Compound & Symmetry & Functional & Result \\
\hline
SnCdTl$_2$Te$_4$ & I-42m & r2SCAN+rVV10 & wavenumber of the softest optical phonon 25 cm^-1; maximum phonon frequency ω$_{max}$ at Γ (with NAC) 194 cm^-1; in-phase vibration frequency of Tl and its periodic replicas 38 cm^-1 \\
tetragonal TlInTe2 & I4/mcm & r2SCAN+rVV10 & wavenumber of the softest optical phonon 22 cm^-1; maximum phonon frequency ω$_{max}$ at Γ (with NAC) 189 cm^-1; in-phase vibration frequency of Tl and its periodic replicas 38 cm^-1 \\
LiSb$_5$S$_8$ & P-1 & r2SCAN+rVV10 & wavenumber of the softest optical phonon 33 cm^-1; maximum phonon frequency ω$_{max}$ at Γ (with NAC) 407 cm^-1 \\
RbTlSb2Te4 & P2/m & r2SCAN+rVV10 & wavenumber of the softest optical phonon 7 cm^-1; maximum phonon frequency ω$_{max}$ at Γ (with NAC) 163 cm^-1 \\
VHgO$_3$ & P-1 & r2SCAN+rVV10 & wavenumber of the softest optical phonon 46 cm^-1; maximum phonon frequency ω$_{max}$ at Γ (with NAC) 1019 cm^-1 \\